First-principles data

With RPBE, we obtain for carbon dioxide phase V a ΔEf of -0.8 eV/atom.
Calculations on BaMg2Sb2 [Pnma] with r2SCAN yield a ΔEf of -0.9 eV/atom.
With LDA, we obtain for ordered LiI0.25Br0.75 [Pm-3m] a ΔEf of -1.7 eV/atom.
Calculations on Li2MgSb2Sr [P3m1] with r2SCAN yield a ΔEf of -0.9 eV/atom.
Calculations on a sheet of Hf3Zr2S10 [C2/m] (1 layer) with PBE+D3(BJ) yield a ΔEf of -1.6 eV/atom.
Calculations on CuH2K [I4/mcm] with PBE yield a ΔEf of 0.0 eV/atom.
With PBEsol, we obtain for AuSbV2O7 [C2] a ΔEf of -1.8 eV/atom.
With r2SCAN, we obtain for RbKSn4 [Cm] a ΔEf of -0.2 eV/atom.
Calculations on Be2Hf [P6/mmm] with r2SCAN yield a ΔEf of -0.2 eV/atom.
With r²SCAN+rVV10, we obtain for Sr3P2S8 [P-3] a ΔEf of -1.4 eV/atom.
Calculations on C3Ta2Zr [I4/mmm] with LDA yield a ΔEf of -0.8 eV/atom.
With PBEsol, we obtain for ordered IrGe0.5Si0.5 [Fm-3m] a ΔEf of -0.1 eV/atom.
With r2SCAN, we obtain for potassium tetraperoxotantalate(V) [I-42m] a ΔEf of -1.6 eV/atom.
Calculations on C15b Cu4MgSn with r2SCAN yield a ΔEf of -0.1 eV/atom.
With r2SCAN, we obtain for Hf2N4ScTa2 [R-3m] a ΔEf of -1.6 eV/atom.
Calculations on cubic double perovskite Ba2O6OsSc with r2SCAN yield a ΔEf of -2.8 eV/atom.
Calculations on O4Rb3Ta [C2] with r2SCAN yield a ΔEf of -2.4 eV/atom.
With r²SCAN+rVV10, we obtain for AgCs2LiPo2 [P-4m2] a ΔEf of -0.9 eV/atom.
Calculations on INi4Y4 [Immm] with r²SCAN+rVV10 yield a ΔEf of -0.5 eV/atom.
With r2SCAN, we obtain for EuMg2Pd [Cmcm] a ΔEf of -0.5 eV/atom.
With r²SCAN+U+rVV10, we obtain for F8MnSb [C2] a ΔEf of -2.5 eV/atom.
Calculations on CaPbSr [Pnma] with PBE yield a ΔEf of -0.6 eV/atom.
With PBEsol, we obtain for CoAuAl2 [Fm-3m] a ΔEf of -0.4 eV/atom.
Calculations on Br6CsSb [R-3] with r2SCAN yield a ΔEf of -0.9 eV/atom.